Computed values

At the r²SCAN+SOC level, holes in Cu₂GeHgSTe₃ in No. 8 (remark: The undoped crystal's own electrons and holes change the coefficient by 10 μV/K or more up to 10²⁰ per cm³ at 300 K, up to 10²⁰ at 600 K and up to 10²⁰ at 900 K, and the second set's often at heavier doping and lower temperature too. Those values, of which some even have their sign reversed, hang on the overlap, and on giving electrons and holes the same relaxation time. r2SCAN can close a real gap. HSE06 gives these bands a gap of 0.27 eV) shows a Seebeck coefficient at 300 K and a carrier concentration of 1e+18 cm⁻³ of 8 uV/K, a Seebeck coefficient at 300 K and a carrier concentration of 1e+19 cm⁻³ of 17 uV/K, a Seebeck coefficient at 300 K and a carrier concentration of 1e+20 cm⁻³ of 56 uV/K and a Seebeck coefficient at 300 K and a carrier concentration of 1e+21 cm⁻³ of 44 uV/K.
According to r2SCAN, Cu3ScS3 in R-3 has a static εr of 19.7.
At the r²SCAN+D3(BJ) level, a neutral S vacancy defect (site 5 of 6) in Mo₃S₆Te₂Ti in No. 1 (24-atom host supercell) shows an electronic density of states near the Fermi level (within about 0.4 eV) of 0.487 states/eV per atom.
According to r²SCAN+rVV10, C5H11Cl2NO2PtS in P1 has an electron band mass of 13.00 m₀.
At the r²SCAN+rVV10 shifted to the HSE06 gap level, BaGeLi₂Te₄ in No. 121 shows a computed onset–gap separation (E_onset − E_gap) of 1.22 eV, a direct absorption onset at α = 10 μm⁻¹ of 2.71 eV, an α_direct at λ = 589 nm of 1.0 per μm and a theoretical maximum power conversion efficiency of a 0.5 μm thick solar cell from direct absorption of 9.3 %.
At the r²SCAN+rVV10 level, SnSr₃Te₄ in No. 221 shows a computed lowest direct bandgap of 0.81 eV.
According to HSE06, K₂Cu(SeO₄)₂·6H₂O Tutton's salt has a computed band gap of 4.60 eV.
At the r2SCAN level, Ti₅Si₃ (pentatitanium trisilicide) in No. 140 shows an rms vibrational amplitude of titanium along a single axis at T = 0 K of 0.041 Å and an rms vibrational amplitude of silicon along a single axis at T = 0 K of 0.046 Å.